First-principles data

Crystal	Symmetry	Method	Remark	ħω_p of the lowest plasmon (most conductive polarisation or polarisation average) [eV]
Ti5Tl	Cmmm	r2SCAN, for the best-conducting or the mean polarisation	above a zero of ε1 at 0.37 eV that is too damped to count	16.58